Simulation summary

Crystal  Space group  Theory  Result
SnGeO4  R-3m  MACE-MPA-0 (machine-learned potential)  unit cell volume (hexagonal axes) 918.4 Å³; number of formula units Z 6; volume per atom 25.51 Å³
Au7Si4Y3  C2/m  r²SCAN  cell volume (28 atoms) 522.2 Å³